Task: estimate the r²SCAN result for Zr4PtAu3 in #8.
Answer: total spin magnetic moment with spin-orbit coupling 0.28 μB per formula unit

Q: What does r²SCAN+rVV10 give for Y6PdSb2 in #189?
A: The total spin magnetic moment with spin-orbit coupling is 4.52 μB per formula unit.

Task: estimate the r²SCAN result for Ca5Ag2Sb in #140.
Answer: total spin magnetic moment with spin-orbit coupling 0.47 μB per formula unit

Task: estimate the r²SCAN+rVV10 result for Ba6Sb2AsS in #14.
Answer: total spin magnetic moment with spin-orbit coupling 0.96 μB per formula unit